Computed values

Within r2SCAN+rVV10, the LaMg$_{3}$ (110)/LaZn (110) interface is found to have a work of separation of 1.93 J/m², a shortest distance across of 2.96 Å and a contact potential of 0.38 eV.

Within r2SCAN+rVV10, the GeF$_{2}$ (011)/NiF$_{2}$ (100) interface is found to have a work of separation of 0.616 J/m², a shortest distance across of 2.00 Å and an interface dipole of -0.710 eV.

the LaTaO$_{4}$ (100)/RbNdO$_{2}$ (10$\bar{1}$4) interface was studied in r2SCAN+rVV10, where its work of separation equals 1.16 J/m², its shortest distance across equals 2.27 Å and its interface dipole equals 0.82 eV.

Within r2SCAN+rVV10, the Ir (100)/HfPdSn (100) interface (remark: this method failed a lab check: work of separation) is found to have a work of separation of 4.42 J/m².

the Na (111)/Ti$_{2}$AlN (0001) interface was studied in r2SCAN+rVV10, where its work of separation equals 1.45 J/m², its shortest distance across equals 2.97 Å and its contact potential equals -2.19 eV.

P63/mmc GaSe(0001) on Pnma InSbS3(001) was studied in r2SCAN+rVV10, where its work of separation equals 0.20 J/m², its shortest distance across equals 3.37 Å and its interface dipole equals -0.08 eV.

Within r2SCAN+rVV10, the V$_{2}$B$_{3}$ (010)/NiSi (111) interface is found to have a work of separation of 4.47 J/m², a shortest distance across of 2.09 Å and a contact potential of -0.22 eV.

Within r2SCAN+rVV10, the Ag (110)/Co$_{2}$FeAl (110) interface is found to have a work of separation of 2.68 J/m², a shortest distance across of 2.61 Å and a contact potential of -0.606 eV.